| compound | space group | theory | result |
|---|---|---|---|
| orthorhombic YSc<sub>2</sub>AlN<sub>4</sub> | Cmmm, #65 | PET-OMat-S (machine-learned potential) | conventional cell volume (16 atoms) 185.3 Å³ |
| tetragonal RbKBr<sub>2</sub>F<sub>4</sub> | P4/mmm, #123 | r2SCAN | unit cell volume 178.9 Å³; number of formula units Z 1; volume per atom 22.36 Å³ |
| SrFeCoSi2 | I-4m2 | PBEsol | unit-cell volume 160.6 Å³; number of atoms in the cell 10 |
| orthorhombic KLi<sub>2</sub>As | Pmmn, #59 | HSE06 | unit cell volume 185.4 Å³; number of atoms in the cell 8 |
| cubic Ca<sub>2</sub>Si | - | PET-MAD-S 1.6 (machine-learned potential) | volume of the conventional unit cell 365.8 Å³; number of atoms in the cell 12 |
| famatinite Cu<sub>3</sub>SbS<sub>4</sub> | - | r2SCAN | unit cell volume 309.9 Å³; number of formula units Z 2 |
| orthorhombic CsAuCaTe<sub>2</sub> | Cmme, #67 | HSE06 | volume of the conventional unit cell 827.4 Å³; number of atoms in the cell 20 |
| trigonal FeMoPBi | P3m1, #156 | PBEsol | volume of the unit cell 64.74 Å³; number of formula units Z 1 |
| monoclinic InScAl<sub>2</sub>N<sub>4</sub> | Cm, #8 | vdW-DF2 | unit-cell volume 219.1 Å³; number of formula units Z 2 |
| rhombohedral Sc<sub>2</sub>ZnAl<sub>3</sub> | R-3m, #166 | PET-OMat-S (machine-learned potential) | unit cell volume (hexagonal axes, 18 atoms) 320.9 Å³ |
| triclinic Pt<sub>3</sub>Au<sub>2</sub>Cu<sub>2</sub> | P-1, #2 | PBEsol | unit cell volume 102.3 Å³; number of atoms in the cell 7; volume per atom 14.62 Å³ |
| monoclinic Li<sub>3</sub>Pb<sub>2</sub>NpS<sub>6</sub> | C2/m, #12 | r2SCAN | unit cell volume 538.3 Å³; number of atoms in the cell 24; volume per atom 22.43 Å³ |
| tetragonal Cd<sub>4</sub>Te<sub>2</sub>SeS | I-42m, #121 | r2SCAN+rVV10 | unit-cell volume 487.2 Å³; number of atoms in the cell 16; volume per atom 30.45 Å³ |
| ScSbTe | I4/mmm | r2SCAN+rVV10 | cell volume (Z = 4) 304.8 Å³ |
| IrO2 | Pa-3 | r2SCAN | cell volume 117.8 Å³; number of formula units Z 4 |
| CuPt-ordered In<sub>2</sub>PAs | - | PBEsol | unit cell volume (hexagonal axes) 319.7 Å³; number of formula units Z 3 |
| Ta4Mn | I4/m | r2SCAN+rVV10 | volume of the unit cell 164.2 Å³; number of atoms in the cell 10; volume per atom 16.42 Å³ |
| rhombohedral ZnHg<sub>3</sub>Te<sub>4</sub> | R3m, #160 | Stillinger-Weber (force field) | cell volume (hexagonal axes, 24 atoms) 773.4 Å³; volume per atom 32.23 Å³ |
| triclinic BaY<sub>2</sub>WTe<sub>6</sub> | P-1, #2 | r2SCAN | unit cell volume 2946 Å³; number of atoms in the cell 80 |
| rhombohedral TaSiC<sub>2</sub> | R3m, #160 | PET-OMat-S (machine-learned potential) | unit cell volume (hexagonal axes, 12 atoms) 148.9 Å³; volume per atom 12.41 Å³ |
| rhombohedral Ga<sub>2</sub>AlB<sub>2</sub>P<sub>5</sub> | R3m, #160 | PET-OMat-S (machine-learned potential) | unit-cell volume (hexagonal axes, Z = 3) 511.1 Å³ |
| triclinic C<sub>30</sub>H<sub>26</sub>I<sub>2</sub>N<sub>6</sub>Pd | P-1, #2 | r2SCAN+rVV10 | unit cell volume (65 atoms) 687.7 Å³ |
| RbPN2 | I4/mcm | PBEsol | conventional cell volume 321.5 Å³; number of atoms in the cell 16 |
| orthorhombic AgMgGaSe<sub>3</sub> | C222<sub>1</sub>, #20 | r2SCAN+rVV10 | volume of the unit cell (24 atoms) 598.6 Å³ |